[DFT-r2SCAN] Mg2 Pt1 Si2 [P4/mbm, no. 127]: average Bader volume of Mg = 6.1 Å3, average Bader volume of Pt = 28.9 Å3, average Bader volume of Si = 21.2 Å3
[DFT-r2SCAN] Ca1 Sc2 Zn3 [P4/mmm, no. 123]: shortest Sc–Zn distance = 2.84 Å, shortest Ca–Zn distance = 3.16 Å